DFT results

- hafnium(IV) sulfide (P2_1/c, no. 14): DFT-PBEsol cell volume V (12 atoms) 233.9 Å³, volume per atom 19.49 Å³
- CaPtInSn (C2/m, no. 12): DFT-r2SCAN cell volume V 362.4 Å³, number of atoms in the cell 16, volume per atom 22.65 Å³
- HfCo (Immm, no. 71): DFT-r2SCAN cell volume V 188.9 Å³, number of formula units Z 6
- ZnGeSb2 (P21/c): r²SCAN+rVV10 cell volume V 419.2 Å³, number of atoms in the cell 16
- NiCuIn4 (P4/mmm, no. 123): DFT-PBEsol cell volume V 118.3 Å³, number of formula units Z 1
- Fe3Ru (Fm-3m, no. 225): DFT-r2SCAN cell volume V (Z = 4) 199.5 Å³, volume per atom 12.47 Å³
- La5Ge3 (P6_3/mcm, no. 193): r²SCAN+D4 cell volume V 486.4 Å³, number of atoms in the cell 16, volume per atom 30.40 Å³
- europium oxide fluoride (R-3m, no. 166): HISS cell volume V (hexagonal axes) 250.1 Å³, number of atoms in the cell 18
- CsMgWN3 (C222_1, no. 20): DFT-r2SCAN cell volume V (Z = 4) 550.8 Å³, volume per atom 22.95 Å³
- Li2Ag2ZnF6 (C2/m, no. 12): DFT-r2SCAN cell volume V (Z = 2) 263.3 Å³
- AgAl (Pmma, no. 51): PET-OMAD-S (machine-learned potential) cell volume V (4 atoms) 64.52 Å³
- HfNb (Pm-3m, no. 221): DFT-r2SCAN cell volume V 40.68 Å³, number of formula units Z 1